ZnTiO3(10-14) (R-3) covered by Bi4Ge3O12(110) (I-43d) / r²SCAN+rVV10 / minimum interfacial distance 1.77 angstrom
SrHfO3(001) (Pnma) covered by PtSn2(110) (Fm-3m) / r²SCAN+rVV10 / minimum interfacial distance 2.11 angstrom / interface dipole (ID) 1.19 eV
NdScO3(100) (Pnma) covered by IrO2(100) (P42/mnm) / r²SCAN+rVV10 / minimum interfacial distance 1.94 angstrom / interface dipole (ID) 1.98 eV
Sr3Sn2O7(100) (Cmcm) covered by YSi2(10-10) (P6/mmm) / r²SCAN+rVV10 / minimum interfacial distance 1.83 angstrom / interface dipole (ID) 3.50 eV